Computed values

Hg5Se4Te in P3m1; Stillinger-Weber (force field); unit-cell volume 583.8 Å³; number of formula units Z 2
Ra3Sr3S5O in Cm; DFT-r2SCAN; unit-cell volume (Z = 2) 713.8 Å³; volume per atom 29.74 Å³
GaIn5N6 in P3m1, trigonal; DFT-PBE; unit-cell volume (Z = 1) 184.6 Å³
PtNbS4 in P-3m1, trigonal; PBE+D3(BJ); unit-cell volume (6 atoms) 110.4 Å³; volume per atom 18.39 Å³
AlOsTcNb in F-43m, cubic; DFT-r2SCAN; unit-cell volume (16 atoms) 238.9 Å³
HfZrI8 in P2; DFT (LDA); unit-cell volume 365.4 Å³; number of formula units Z 1
Ge2Bi2Se2Te3 in Cm, monoclinic; DFT-PBEsol; unit-cell volume 528.8 Å³; number of atoms in the cell 18; volume per atom 29.38 Å³
YGaPb in F-43m; PET-OMAD-S (machine-learned potential); unit-cell volume 322.2 Å³; number of formula units Z 4
ZrK2Cs2Se4 in C222, orthorhombic; DFT-r2SCAN; unit-cell volume (Z = 2) 892.9 Å³
gurimite (V2Ba3O8); r2SCAN+SOC; unit-cell volume (hexagonal axes) 619.7 Å³; number of atoms in the cell 39
BaNbO(IO3)5 in Cc; DFT-r2SCAN; unit-cell volume (92 atoms) 1455 Å³; volume per atom 15.81 Å³
BiRb3As6Se12 in P-3, trigonal; DFT-HSE06; unit-cell volume 718.8 Å³; number of formula units Z 1
NbCrO4 in Pbcn, orthorhombic; DFT-r2SCAN; unit-cell volume (24 atoms) 253.7 Å³; volume per atom 10.57 Å³
SnZr4C2Sb in P-6m2, hexagonal; DFT-r2SCAN; unit-cell volume (8 atoms) 144.5 Å³
Y3Ni2CuGa3 in P-62m; DFT-r2SCAN; unit-cell volume 161.3 Å³; number of formula units Z 1; volume per atom 17.92 Å³
HfTa3CN2 in Imm2; DFT-r2SCAN; unit-cell volume 172.3 Å³; number of formula units Z 2
W2CrCuO8 in C2/c, monoclinic; r2SCAN+U; unit-cell volume (Z = 4) 517.4 Å³; volume per atom 10.78 Å³
MgCd5Se4Te2 in P3m1, trigonal; DFT-PBEsol; unit-cell volume 357.0 Å³; number of formula units Z 1
Ba2Ca2Zn2AsPBi2 in Cm, monoclinic; DFT-PBEsol; unit-cell volume (20 atoms) 569.1 Å³
NbPO2N2 in I41md; DFT-HSE06; unit-cell volume 244.1 Å³; number of formula units Z 4
Ti2Pb2CaSr3O12 in P-4, tetragonal; MACE-MPA-0 (machine-learned potential); unit-cell volume 270.6 Å³; number of atoms in the cell 20
Na2Cu2F7 in Imma; r2SCAN+U; unit-cell volume (Z = 4) 531.1 Å³
Sn3Ge2Si7 in Cm; DFT-PBEsol; unit-cell volume (Z = 2) 564.4 Å³
Ga4N2PAs in I-42m, tetragonal; DFT-r2SCAN; unit-cell volume 254.9 Å³; number of formula units Z 2